First-principles data

ordered GaAs0.5P0.5 in Cm, no. 8 / r²SCAN / avg. distance from As to its 4 NNs 2.435 Å / avg. distance from P to its 4 NNs 2.379 Å